DFT results

Task: estimate the r2SCAN+U result for KTl2UBr6 (R3).
Answer: electron band mass 2.60 m₀

Task: estimate the DFT (LDA) result for Zn3AsCl3 (Pm).
Answer: electron band mass 0.20 m₀

Task: estimate the TPSS result for Ga3Al2As5 (I-4m2) (+3% strain along the [100] axis, no transverse cell relaxation).
Answer: electron band mass 0.05 m₀

Task: estimate the BEEF-vdW result for InGaP2O8 (C2).
Answer: electron band mass 0.63 m₀

Task: estimate the r2SCAN+rVV10 result for Ga4Sb3As (P-43m).
Answer: electron band mass 0.14 m₀

Q: What does DFT-HSE06 give for Ca2PtO4 (Cmmm)?
A: The electron band mass is 1.14 m₀.

Task: estimate the r2SCAN+rVV10 result for PdSeBr2 (P-1).
Answer: electron band mass 0.72 m₀

Q: What does DFT-r2SCAN give for MgLi2SnSe3Te (Cm)?
A: The electron band mass is 0.27 m₀.

Task: estimate the DFT-r2SCAN result for Sr3CaMn2O5S2 (I-4m2).
Answer: electron band mass 0.91 m₀

Task: estimate the DFT-r2SCAN result for CaLaCuSeS2 (Cmcm).
Answer: electron band mass 0.87 m₀

Q: What does r2SCAN+rVV10 give for Sr3CaSb2S (Immm)?
A: The electron band mass is 0.33 m₀.

Task: estimate the DFT-r2SCAN result for AsPO5 (P212121).
Answer: electron band mass 0.53 m₀

Q: What does r2SCAN+U give for cobalt ultraphosphate (P21/c)?
A: The electron band mass is 35.00 m₀.

Task: estimate the DFT-r2SCAN result for FeSeS (P213).
Answer: electron band mass 0.42 m₀

Q: What does r2SCAN+rVV10 give for Cs6AmS4 (P63mc)?
A: The electron band mass is 0.82 m₀.

Q: What does DFT-r2SCAN give for Rb2NaNF6 (Fm-3m)?
A: The electron band mass is 1.57 m₀.

Task: estimate the PBEsol+D3(BJ) result for Li2AgPSe4 (I-42m).
Answer: electron band mass 0.38 m₀

Task: estimate the DFT-r2SCAN result for In2Al2As3Sb (Cm).
Answer: electron band mass 0.08 m₀

Task: estimate the DFT (LDA) result for BaSrZr3O8 (Cm).
Answer: electron band mass 1.69 m₀

Task: estimate the r2SCAN+D3(BJ) result for C6H6N4O2 (P-1) (+2% biaxial strain in the (100) plane) (remark: doubtful).
Answer: electron band mass 2.39 m₀

Task: estimate the DFT-r2SCAN result for sodium calcium sulfate (C2/c).
Answer: electron band mass 0.54 m₀

Q: What does r2SCAN+rVV10 give for RuI3Br (P21/m)?
A: The electron band mass is 1.10 m₀.

Q: What does DFT-r2SCAN give for CaLa2Cu2O6 (I4/mmm)?
A: The electron band mass is 1.30 m₀.

Task: estimate the LAK result for K2Au2HfTe4 (C222) (remark: doubtful).
Answer: electron band mass 0.37 m₀